Computed values

1. Ba1 F1 Sb1 Zn1 (P4/nmm, #129), fixed SrZnSbF cell: GGA-PBEsol density of states within about 0.2 eV of the Fermi level 0.063 states/eV per atom
2. Ca1 Sb2 Zn2 (P-3m1, #164), at p = 1.5 GPa: GGA-PBE density of states within about 0.2 eV of the Fermi level 0.038 states/eV per atom
3. C15 LaPt2: PW91 density of states within about 0.2 eV of the Fermi level 0.373 states/eV per atom
4. Al1 As1 N1 V1 (P3m1, #156): r²SCAN density of states within about 0.2 eV of the Fermi level 0.291 states/eV per atom, mean Fermi velocity 3.962 10⁵ m/s, spin polarisation near the Fermi level 65.50 %, largest spin moment on one atom 1.737 μB
5. rock-salt NbC, under biaxial strain of -1.6% in the (001) plane: GGA-PBEsol density of states within about 0.2 eV of the Fermi level 0.350 states/eV per atom, mean Fermi velocity 8.333 10⁵ m/s, Drude plasma energy (mean over directions) 7.716 eV, Drude plasma energy (in the basal plane) 7.767 eV, Drude plasma energy (along c) 7.614 eV, resistivity times mean free path, ρλ (mean over directions) 6.977 10⁻¹⁶ Ω m²
6. TaN (P-62m), at 9 GPa: GGA-PBEsol density of states within about 0.2 eV of the Fermi level 0.092 states/eV per atom, Drude plasma energy (mean over directions) 3.317 eV, Drude plasma energy (in the basal plane) 3.319 eV, Drude plasma energy (along c) 3.313 eV, resistivity times mean free path, ρλ (mean over directions) 34.08 10⁻¹⁶ Ω m², resistivity times mean free path, ρλ (in the basal plane) 33.06 10⁻¹⁶ Ω m²
7. Au: LDA density of states within about 0.2 eV of the Fermi level 0.280 states/eV per atom, mean Fermi velocity 13.46 10⁵ m/s
8. B2 Nb3 (P4/mbm, #127), (100) facet, film thickness 9.2 Å: LDA density of states within about 0.2 eV of the Fermi level 0.520 states/eV per atom